Crystal; Symmetry; Case; Functional; Result
CsBrF₂; R3̄m; (0001) biaxial strain, ε = +1.5%; vdW-DF-C09; "E_strained − E_unstrained 1.165 meV/atom; average in-plane stress (σxx + σyy)/2 (tensile > 0) 0.564 GPa"
SrPd2Al; R-3m; -; r2SCAN; "interband part of Im ε(ω) at a photon energy of 0.5 eV 58; interband part of Im ε(ω) at a photon energy of 0.75 eV 15; interband part of Im ε(ω) at a photon energy of 1 eV 14; interband part of Im ε(ω) at a photon energy of 1.25 eV 11; interband part of Im ε(ω) at a photon energy of 1.5 eV 6.2; interband part of Im ε(ω) at a photon energy of 2 eV 4.5"
CsBiZnSe₃; P2₁/m; -; r2SCAN+rVV10; "convex hull distance ΔE_hull 21 meV/atom; cohesion energy 3.07 eV per atom; mass per unit volume 5.52 g/cc; formation enthalpy with spin-orbit coupling -0.836 eV per atom"
ζ-Mn₂N; -; -; r2SCAN; "mean linear CTE at 300 K 13.2 ppm/°C; fully quasi-harmonic thermal expansion coefficient at 300 K 13.9 ppm/°C; electronic thermal expansion coefficient αel -0.2 ppm/°C; mode-averaged Grüneisen parameter ⟨γ⟩ at T = 300 K 1.34; thermal pressure slope αV·KT at 300 K 4.3 MPa/K; volumetric expansion from zero-point vibrations relative to the static lattice 1.00 % of volume"